Computed values

| Formula | Space group | System | Method | Full width at half maximum of the emission band at 300 K for electron capture at charge +1 [eV] |
|---|---|---|---|---|
| C | Fd-3m | interstitial C | r2SCAN with HSE06 band edges | 0.34 |